Formula; Symmetry; Functional; Result
trigonal tin platinum sulfide Sn₂PtS₆; P3̄m1, trigonal; rev-vdW-DF2; "volume of the conventional unit cell (Z = 1) 192.6 Å³; volume per atom 21.40 Å³"
triclinic Co₈AuGe₈Te₇; P1, triclinic; r2SCAN meta-GGA; "unit cell volume 424.8 Å³; number of atoms in the cell 24; volume per atom 17.70 Å³"
In3AlAs3Sb; R3m; HSE06 hybrid DFT; "unit cell volume (hexagonal axes) 687.0 Å³; number of formula units Z 3"
Ruddlesden-Popper Sr₂SnO₄; I4/mmm, tetragonal; GGA-PBE; unit-cell volume (Z = 2) 219.5 Å³
monoclinic Y₄Bi₂SbAs; P2/m, monoclinic; r2SCAN+rVV10; conventional cell volume (8 atoms) 231.8 Å³
cubic hafnium cobalt germanide Hf₄Co₇Ge₆; Im3̄m, cubic; SevenNet-0 (machine-learned potential); volume of the conventional unit cell (Z = 2) 481.6 Å³
monoclinic PtPdNi₂SiGe₃; Pm, monoclinic; BLYP; "volume of the unit cell 128.6 Å³; number of atoms in the cell 8"
monoclinic gallium sulfide GaS; C2/m, monoclinic; r2SCAN+D4; unit cell volume (Z = 4) 173.2 Å³
tetragonal thallium indium sulfide TlInS₂; I4̄m2, tetragonal; HSEsol; unit cell volume (Z = 2) 202.5 Å³
cubic NaNbO₃; -; r2SCAN meta-GGA; "volume of the conventional unit cell 61.55 Å³; number of atoms in the cell 5"
monoclinic RuAu₂O₂F₄; C2/m, monoclinic; DFT-LDA; "unit cell volume 268.0 Å³; number of formula units Z 2"
orthorhombic ruthenium palladium cobalt silicide RuPd₃Co₂Si₃; Amm2, orthorhombic; GGA-PBEsol; "cell volume 229.5 Å³; number of atoms in the cell 18; volume per atom 12.75 Å³"
orthorhombic ZrAuInSn intermetallic; Pmmm, orthorhombic; SCAN; unit cell volume (4 atoms) 81.81 Å³
W3Mo2; Fmmm; GGA-PBE; unit cell volume (20 atoms) 320.5 Å³
rhombohedral Al₅P₃Sb₂; R3m, rhombohedral; SCAN; "cell volume (hexagonal axes) 712.2 Å³; number of formula units Z 3"
tetragonal Pb₅MgSe₃S₃; P4/mmm, tetragonal; GGA-PBEsol; "unit-cell volume 312.3 Å³; number of formula units Z 1"